DFT results

Compound, Space group, Method, Remark, Result
NiPdCuSn, "F-43m, No. 216", PBEsol, -, unit cell volume (Z = 4) 225.3 Å³
alpha-Ga2O3, R-3c, GFN1-xTB (tight binding), -, "unit-cell volume (hexagonal axes, Z = 6) 312.6 Å³"
AgCuZnSiSe4, I-4, r2SCAN, -, unit-cell volume (Z = 2) 361.7 Å³
SnSiO4, F-43m, r2SCAN, -, volume of the unit cell 531.1 Å³; number of formula units Z 4; volume per atom 22.13 Å³
YZrRu4, "F-43m, No. 216", r2SCAN, -, unit cell volume (24 atoms) 407.0 Å³; volume per atom 16.96 Å³
ZrTiN2, R-3m, PET-OMAD-S (machine-learned potential), -, "volume of the unit cell (hexagonal axes, 24 atoms) 252.9 Å³"
SiGe, "Imm2, No. 44", PBE+SOC, -, cell volume 265.4 Å³; number of formula units Z 6
Li2HgSiS2Se2, "Fmm2, No. 42", SevenNet-0+D3(BJ) (machine-learned potential), -, unit cell volume (32 atoms) 692.5 Å³; volume per atom 21.64 Å³
B3 BeTe, -, B3LYP, -, volume of the unit cell 185.8 Å³; number of atoms in the cell 8
CuAgB2C8N8, "F-43m, No. 216", HSE06, -, conventional cell volume (Z = 4) 1417 Å³; volume per atom 17.71 Å³
cadmoselite (CdSe), -, PET-OMat-S (machine-learned potential), -, unit cell volume (4 atoms) 119.6 Å³
MoNiAs2, "P6_3/mmc, No. 194", r2SCAN, -, volume of the conventional unit cell (8 atoms) 121.3 Å³
Lu4S3O4, "Amm2, No. 38", r2SCAN, -, unit cell volume 352.2 Å³; number of formula units Z 2
IrGa2, P-62m, r2SCAN, -, cell volume V (9 atoms) 133.5 Å³
CaCl2, P-3m1, vdW-DF3-opt2, -, conventional cell volume 81.57 Å³; number of formula units Z 1
HfTiMoAu, "P4mm, No. 99", r2SCAN, -, volume of the unit cell (4 atoms) 70.04 Å³
Zr2WHfSi4, "Pm, No. 6", r2SCAN, -, volume of the unit cell (Z = 1) 131.3 Å³; volume per atom 16.42 Å³
bcc Nb, -, WC, -, conventional cell volume 35.39 Å³; number of atoms in the cell 2
LiSrP, "Pnma, No. 62", PET-OMAD-S (machine-learned potential), -, volume of the unit cell (12 atoms) 251.6 Å³
TiSe2, P63/mmc, rev-vdW-DF2, -, cell volume (Z = 2) 131.9 Å³; volume per atom 21.99 Å³
YScIn2N4, "P4/mmm, No. 123", PBEsol, -, volume of the conventional unit cell (Z = 1) 102.0 Å³
LaZnSi2, P21/m, PBEsol, -, unit-cell volume (8 atoms) 154.7 Å³; volume per atom 19.34 Å³
TaSn, I4/mmm, SevenNet-l3i5 (machine-learned potential), doubtful: it relaxed to a cell whose proportions differ from the given one's by over 8%, conventional cell volume 184.0 Å³; number of atoms in the cell 8
In2GaAsBi2, "I-4m2, No. 119", PBEsol, -, cell volume 389.5 Å³; number of atoms in the cell 12; volume per atom 32.46 Å³
SnSi4C5, I-4, GFN1-xTB (tight binding), -, volume of the conventional unit cell 231.7 Å³; number of formula units Z 2
Pb6CdSnTe8, "P2/m, No. 10", SevenNet-0 (machine-learned potential), -, cell volume (16 atoms) 547.2 Å³
Ca4Zr3PbO12, Im-3m, WC, -, unit cell volume 556.1 Å³; number of atoms in the cell 40
Sr2SnPbO6, "Cm, No. 8", SevenNet-l3i5+D3(BJ) (machine-learned potential), -, volume of the unit cell (20 atoms) 318.7 Å³
BaSi2, "Fddd, No. 70", PBEsol, -, unit-cell volume (Z = 8) 597.3 Å³
L21 YbAu2In, -, PBEsol, -, unit cell volume 318.5 Å³; number of atoms in the cell 16
ZnMnSSe, "R3m, No. 160", AM05, not the ground state, volume of the conventional unit cell (hexagonal axes) 208.3 Å³; number of formula units Z 3; volume per atom 17.36 Å³
AgGa, Pnma, r2SCAN, -, unit cell volume 139.7 Å³; number of atoms in the cell 8; volume per atom 17.46 Å³